Calculations on intermetallic CrPt6Cu [Fm-3m, #225] with r2SCAN yield a Cr–Pt nearest-neighbor distance of 2.75 Å and a Pt–Cu nearest-neighbor distance of 2.75 Å. Calculations on the tetragonal CaHI(001)/TiO2(100) [P4_2/mnm] interface with r²SCAN+rVV10 yield an interfacial work of separation of 0.180 J m-2, a shortest distance across the interface of 3.17 Å and an interface dipole of 0.116 eV. With r²SCAN+rVV10, we obtain for NaBaB11C [P4mm] a magnetic moment per atom of 0.00 Bohr magnetons per atom. Calculations on the erbium iron cobalt boride ErFe2Co2B [Cmm2, #35] with r2SCAN yield an elastic shear modulus of 76 GPa and an elastic modulus (E) of 195 GPa. With PBEsol, we obtain for the (10-10) intermetallic Sc3Pt4In surface [R-3m, #166] (4.0 Å thin film) an E_vac − E_F of 3.53 eV. Calculations on orthorhombic CrAs with B3LYP yield a G (polycrystalline average) of 61.1 GPa, an isotropic Young's modulus of 150 GPa, an aggregate Poisson's ratio of 0.225, a C11 of 168 GPa, a C12 of 57.1 GPa and a C13 of 61.6 GPa. Calculations on the nickel palladium antimonide NiPd6Sb [P4/nmm, #129] with r2SCAN (remark: the magnetic order is undecided) yield a magnetic moment per atom of 0.00 Bohr magnetons per atom. With r2SCAN, we obtain for the indium chromium oxide InCrO2 [R-3m, #166] ((11-20) biaxial strain, ε = +1%) a magnetic moment per atom of 0.75 Bohr magnetons per atom. With PBEsol+D3, we obtain for SrBi2Se6 [P-31m] a DOS within ~0.2 eV of E_F of 0.518 states/eV per atom. Calculations on the cubic ZnS(110)/tetragonal Tb2O2Te(101) interface with r²SCAN+rVV10 yield an interfacial work of separation of 0.713 J m-2, a shortest distance across the interface of 2.00 Å and an interface dipole of 2.14 eV. Calculations on C19H11NO3 [P-1, #2] with r²SCAN+rVV10 shifted to the HSE06 gap yield a lowest photon energy with direct absorption coefficient α_dir ≥ 1 μm⁻¹ of 2.92 eV, a calculated absorption onset relative to the band gap of 0.08 eV, a lowest photon energy with direct absorption coefficient α_dir ≥ 10 μm⁻¹ of 3.03 eV, a direct contribution to the absorption coefficient at 589 nm of 0.00 per μm and an ideal PCE at 0.5 μm absorber thickness (direct transitions only) of 5.4 %. Calculations on interstitial W diffusion in SiC (3C, 1+ charge state, unpaired electrons: 1) with CCSD(T) embedded in RPA+ (remark: HSE06's own value at that k-point differs by 0.38 eV from that with the cell's usual sampling, so the defect's levels disperse or its state differs; The program warned of embedding_orbital_count_uncertain; this method missed its lab check) yield a migration energy for three-dimensional diffusion of 1.65 eV. With r2SCAN, we obtain for the lead bismuth cadmium oxide PbBi2CdO6 [R3, #146] an E_above_hull of 23 meV per atom, an atomization energy per atom of 3.73 eV per atom, a ρ of 9.06 g cm⁻³ and a heat of formation with spin-orbit effects included of -1.063 eV per atom. With r2SCAN, we obtain for ordered In0.125Ga0.75Al0.125 [Amm2, #38] a width of the photon-energy range with hyperbolic dispersion of 0.00 eV and an average interband contribution to Im(ε) in the 800–2500 nm range of 74. Calculations on the lanthanum indium germanide La2InGe2 [P4/mbm, #127] with r2SCAN yield an energy below which phonons contribute half of the electrical resistivity at 77 K of 9.8 meV. Calculations on C6H15ClN2S [P-1, #2] with r²SCAN+SOC yield a valence-band spin splitting of 0.00 meV, a spin-splitting coefficient α_VB of 0.00 eV Å, a conduction-electron spin splitting of 0.00 meV and a conduction-band spin-splitting coefficient α of 0.00 eV Å.